Simulation summary

compound & space group & case & experiment & theory & remark & result \\
\hline
Hf$_{3}$Zr$_{3}$CoIn$_{2}$ & P-62m & - & - & PBEsol+DMFT & - & electronic heat capacity coefficient 34.398 mJ/(mol K²) \\
Zr$_{6}$PtBi & Pm-3 & - & - & r2SCAN meta-GGA & - & E$_{hull}$ 54 meV atom⁻¹; cohesive energy of the solid 5.71 eV per atom; DOS at the Fermi level 0.56 per eV per atom; unrenormalised electronic heat capacity coefficient 10.56 mJ/(mol K²); volumetric mass density 9.20 g/cc; ΔE$_{f}$ with SOC -0.431 eV per atom \\
Pb$_{2}$OF$_{2}$ & P4$_{2}$/nmc & - & - & r2SCAN meta-GGA & - & entropy of lattice vibrations at 50 K 29.0 J/(mol K); entropy of lattice vibrations at 100 K 71.5 J/(mol K); entropy of lattice vibrations at 200 K 136.0 J/(mol K); entropy of lattice vibrations at 298 K 180.0 J/(mol K); entropy of lattice vibrations at 600 K 263.5 J/(mol K); entropy of lattice vibrations at 1000 K 326.5 J/(mol K) \\
TaFe$_{5}$ & Cmmm & - & - & r2SCAN meta-GGA & - & E$_{hull}$ 49 meV atom⁻¹; cohesive energy of the solid 5.21 eV per atom; DOS at the Fermi level 0.50 per eV per atom; unrenormalised electronic heat capacity coefficient 7.02 mJ/(mol K²); volumetric mass density 10.15 g/cc; ΔE$_{f}$ with SOC 0.002 eV per atom \\
B$_{3}$PAsSb & P3m1 & - & - & PET-OMAD-S (machine-learned potential) & - & min. optical phonon freq. at Γ (imag. as negative) 96.14 cm-1; isotropically averaged linear thermal expansion coefficient (TEC) at 300 K 3.478 10⁻⁶/K; basal-plane linear expansion coefficient α$_{⊥}$ at 300 K 3.805 10⁻⁶/K; c-axis coefficient of thermal expansion (CTE) at 300 K 2.826 10⁻⁶/K; mode-averaged Grüneisen parameter at T = 300 K 0.672; C$_{p}$ at 300 K 103.98 J/(mol K) \\
Sc$_{4}$Ni$_{2}$PtAu & R-3m & - & - & r2SCAN meta-GGA & - & E$_{hull}$ 24 meV atom⁻¹; cohesive energy of the solid 5.08 eV per atom; DOS at the Fermi level 0.57 per eV per atom; unrenormalised electronic heat capacity coefficient 10.72 mJ/(mol K²); volumetric mass density 8.33 g/cc; ΔE$_{f}$ with SOC -0.776 eV per atom \\
Ge$_{2}$Sb$_{2}$Se$_{5}$ & P-3m1 & - & - & r2SCAN+rVV10 & - & constant-volume heat capacity (Cv, 50 K) 105.3 J/(mol K); constant-volume heat capacity (Cv, 100 K) 176.4 J/(mol K); constant-volume heat capacity (Cv, 200 K) 210.6 J/(mol K); constant-volume heat capacity (Cv, 298 K) 217.8 J/(mol K); constant-volume heat capacity (Cv, 600 K) 223.2 J/(mol K); constant-volume heat capacity (Cv, 1000 K) 224.1 J/(mol K) \\
PrRuSn & Pnma & - & - & r2SCAN meta-GGA & 4f levels left out & E$_{hull}$ 58 meV atom⁻¹; DOS at the Fermi level 0.58 per eV per atom; unrenormalised electronic heat capacity coefficient 4.08 mJ/(mol K²); volumetric mass density 8.71 g/cc; ΔE$_{f}$ with SOC -0.545 eV per atom \\
BaNi2Cl6 & P21/c & - & - & PET-OMat, harmonic, on a structure that the potential relaxed and DFT didn't & - & first phononic band gap edge ratio from a machine-learned interatomic potential (upper/lower, 1 when there is no gap) 1; zero-point energy from a machine-learned potential 28.7 meV atom⁻¹; MLIP vibrational entropy S$_{vib}$ at 298 K 322.2 J/(mol K) \\
AuAl with Co on 1 of 12 Au sites & - & - & - & r2SCAN meta-GGA & - & reaction volume change ΔV/V$_{0}$ (elements → compound) 2.40 %; formation energy -0.381 eV/atom; E$_{hull}$ (compound itself excluded from the hull) 0.034 eV/atom \\
Ta$_{3}$Ni$_{4}$Si$_{4}$ & Immm & - & - & r2SCAN meta-GGA & - & E$_{hull}$ 73 meV atom⁻¹; cohesive energy of the solid 6.16 eV per atom; DOS at the Fermi level 0.73 per eV per atom; unrenormalised electronic heat capacity coefficient 18.9 mJ/(mol K²); volumetric mass density 10.34 g/cc; ΔE$_{f}$ with SOC -0.597 eV per atom \\
W$_{3}$Ru & Pm-3n & - & - & PBEsol+DMFT & - & electronic heat capacity coefficient 11.200 mJ/(mol K²) \\
ScAl$_{3}$ (scandium trialuminide) & I4/mmm & - & ScAl3 (Pm-3m): density = 3.032 g/cm³ (X-ray density) & r2SCAN meta-GGA & - & E$_{hull}$ 53 meV atom⁻¹; cohesive energy of the solid 4.13 eV per atom; DOS at the Fermi level 0.42 per eV per atom; unrenormalised electronic heat capacity coefficient 3.96 mJ/(mol K²); volumetric mass density 3.02 g/cc \\
MgGa$_{2}$ & Cmmm & - & - & r2SCAN meta-GGA & - & E$_{hull}$ 83 meV atom⁻¹; cohesive energy of the solid 2.53 eV per atom; DOS at the Fermi level 0.33 per eV per atom; unrenormalised electronic heat capacity coefficient 2.31 mJ/(mol K²); volumetric mass density 5.02 g/cc \\
FeIr$_{3}$ & Pm-3m & -0.8% uniaxial strain along [001] & - & PBEsol+DMFT & - & electronic heat capacity coefficient 14.480 mJ/(mol K²) \\
Tl$_{2}$Pb$_{2}$OsO$_{6}$ & C2/m & - & - & r2SCAN meta-GGA & - & E$_{hull}$ 75 meV atom⁻¹; cohesive energy of the solid 4.20 eV per atom; DOS at the Fermi level 0.18 per eV per atom; unrenormalised electronic heat capacity coefficient 4.7 mJ/(mol K²); volumetric mass density 9.19 g/cc; ΔE$_{f}$ with SOC -0.952 eV per atom \\
Gd$_{3}$BiO$_{7}$ & P-1 & - & - & r2SCAN meta-GGA & - & entropy of lattice vibrations at 50 K 21 J/(mol K); entropy of lattice vibrations at 100 K 73 J/(mol K); entropy of lattice vibrations at 200 K 175 J/(mol K); entropy of lattice vibrations at 298 K 257 J/(mol K); entropy of lattice vibrations at 600 K 428 J/(mol K); entropy of lattice vibrations at 1000 K 563 J/(mol K) \\
Zr$_{2}$TiO$_{4}$ & Fmmm & - & - & PBEsol+DMFT & - & electronic heat capacity coefficient 7.056 mJ/(mol K²) \\
Sc$_{6}$P$_{5}$Cl & C2/m & - & - & r2SCAN meta-GGA & - & E$_{hull}$ 0.0 meV atom⁻¹; cohesive energy of the solid 5.28 eV per atom; DOS at the Fermi level 0.30 per eV per atom; unrenormalised electronic heat capacity coefficient 8.6 mJ/(mol K²); volumetric mass density 3.38 g/cc \\
Ti$_{6}$HfTa$_{2}$In$_{3}$ & Cmmm & - & - & PBEsol+DMFT & - & electronic heat capacity coefficient 38.78 mJ/(mol K²) \\
Ta3Fe4Ga & R-3m & - & - & r2SCAN meta-GGA & - & E$_{hull}$ 77 meV atom⁻¹; cohesive energy of the solid 5.78 eV per atom; DOS at the Fermi level 0.40 per eV per atom; unrenormalised electronic heat capacity coefficient 7.52 mJ/(mol K²); volumetric mass density 12.62 g/cc; ΔE$_{f}$ with SOC -0.112 eV per atom \\
Ba$_{8}$Ca$_{3}$Nb$_{5}$O$_{24}$ & I4/mmm & - & - & r2SCAN meta-GGA & - & E$_{hull}$ 36 meV atom⁻¹; cohesive energy of the solid 6.24 eV per atom; DOS at the Fermi level 0.24 per eV per atom; unrenormalised electronic heat capacity coefficient 23.2 mJ/(mol K²); volumetric mass density 5.74 g/cc \\
Ba$_{2}$ZnAs$_{2}$ & Ibam & - & - & r2SCAN, harmonic & - & ω$_{upper}$/ω$_{lower}$ of the lowest phonon gap (r2SCAN, 1 if none) 1; r2SCAN ZPE 20.4 meV atom⁻¹; vib. entropy (298 K, r2SCAN) 217.5 J/(mol K) \\
MgV$_{8}$O$_{20}$ & Pm & - & - & r2SCAN+U+rVV10 & - & E$_{hull}$ 58 meV atom⁻¹; DOS at the Fermi level 0.15 per eV per atom; unrenormalised electronic heat capacity coefficient 10.1 mJ/(mol K²); volumetric mass density 3.56 g/cc \\
Ag2AuGeTe4 & I-42m & - & - & r2SCAN+rVV10 & - & E$_{hull}$ 57 meV atom⁻¹; cohesive energy of the solid 3.05 eV per atom; DOS at the Fermi level 0.48 per eV per atom; unrenormalised electronic heat capacity coefficient 9.12 mJ/(mol K²); volumetric mass density 6.85 g/cc; ΔE$_{f}$ with SOC -0.017 eV per atom \\
BaRh2In & P63/mmc & - & - & PBEsol+DMFT & - & electronic heat capacity coefficient 8.336 mJ/(mol K²) \\
SrScRhS$_{4}$ & P2$_{1}$/m & - & - & PET-MAD, harmonic, on a structure that the potential relaxed and DFT didn't & - & first phononic band gap edge ratio from a machine-learned interatomic potential (upper/lower, 1 when there is no gap) 1; zero-point energy from a machine-learned potential 39.9 meV atom⁻¹; MLIP vibrational entropy S$_{vib}$ at 298 K 196.0 J/(mol K) \\
TiPd$_{5}$Cu$_{4}$ & P4/mmm & - & - & r2SCAN meta-GGA & - & E$_{hull}$ 65 meV atom⁻¹; cohesive energy of the solid 4.34 eV per atom; DOS at the Fermi level 0.41 per eV per atom; unrenormalised electronic heat capacity coefficient 9.7 mJ/(mol K²); volumetric mass density 10.12 g/cc \\
Ir$_{5}$Ga$_{2}$Si & Pbam & - & - & r2SCAN meta-GGA & - & E$_{hull}$ 12 meV atom⁻¹; cohesive energy of the solid 6.17 eV per atom; DOS at the Fermi level 0.29 per eV per atom; unrenormalised electronic heat capacity coefficient 5.44 mJ/(mol K²); volumetric mass density 17 g/cc; ΔE$_{f}$ with SOC -0.391 eV per atom \\
K2Zr(BO3)2 & R-3m & - & - & r2SCAN meta-GGA & - & entropy of lattice vibrations at 50 K 14 J/(mol K); entropy of lattice vibrations at 100 K 56 J/(mol K); entropy of lattice vibrations at 200 K 141 J/(mol K); entropy of lattice vibrations at 298 K 209 J/(mol K); entropy of lattice vibrations at 600 K 359 J/(mol K); entropy of lattice vibrations at 1000 K 486 J/(mol K) \\
Ni$_{4}$Cu$_{3}$ & I4/mmm & - & - & PBEsol+DMFT & - & electronic heat capacity coefficient 62.993 mJ/(mol K²) \\
Sr$_{2}$MgIrO$_{6}$ & I4/m & - & - & r2SCAN meta-GGA & - & constant-volume heat capacity (Cv, 50 K) 38 J/(mol K); constant-volume heat capacity (Cv, 100 K) 92 J/(mol K); constant-volume heat capacity (Cv, 200 K) 162 J/(mol K); constant-volume heat capacity (Cv, 298 K) 197 J/(mol K); constant-volume heat capacity (Cv, 600 K) 233 J/(mol K); constant-volume heat capacity (Cv, 1000 K) 243 J/(mol K) \\